DFT results

GAM gives neutral antisite In on the P sublattice in In<sub>5</sub>P<sub>2</sub>AsSb<sub>2</sub> in Cm (30-atom cell) a theoretical HOMO-LUMO energy gap ΔE<sub>HL</sub> of 0.000 eV.

HISS predicts that Ag6SiSO8 in I41/amd has a theoretical HOMO-LUMO energy gap ΔE<sub>HL</sub> of 1.728 eV.

r2SCAN+D3(BJ) predicts that I substituting for Te (site 2 of 4) in WMoSe2Te2 in P3m1 (1 in 12) has a theoretical HOMO-LUMO energy gap ΔE<sub>HL</sub> of 0.000 eV.

DD-r2SCANH predicts that substitutional Cu on the Zn site (4-fold site) in LaZn<sub>3</sub>N<sub>3</sub> in P6<sub>3</sub>/mmc (1 in 18) has a theoretical HOMO-LUMO energy gap ΔE<sub>HL</sub> of 0.000 eV.